DFT results

According to AMSET without the carriers' screening of phonons (r2SCAN's bands fitted to HSE06's, with spin-orbit coupling), tetragonal Cu2TlRbO2 (P-4m2) (temperature: 300, bands: hse06, carriers: holes, doping: 19) has a Seebeck coefficient with 10¹⁹ holes per cm³ at 300 K by AMSET of 414 μV/K, a peak power factor with holes at 300 K by AMSET of 2.9 μW/(cm K²), a peak power factor with holes at 300 K by AMSET along the best axis of 3.7 μW/(cm K²), a ratio of the best axis's peak power factor with holes at 300 K by AMSET to the worst axis's at that doping of 3.3 and a peak figure of merit with holes at 300 K for an assumed lattice of 0.08.